crystal & space group & method & result \\
\hline
K2LiScSb2 & Ibam & GGA-PBE & volume of the conventional unit cell 790.3 Å³; number of formula units Z 4 \\
Cd$_{5}$Al$_{3}$ & P4/mmm & PET-OMat-S (machine-learned potential) & unit cell volume (Z = 1) 166.8 Å³ \\
AgAuIn$_{2}$S$_{4}$ & P222$_{1}$ & PET-OMat-S+D3(BJ) (machine-learned potential) & unit-cell volume (16 atoms) 385.3 Å³ \\
scandium fluoride (ScF$_{3}$) & Pm$\bar{3}$m & BLYP & unit cell volume 67.97 Å³; number of formula units Z 1; volume per atom 16.99 Å³ \\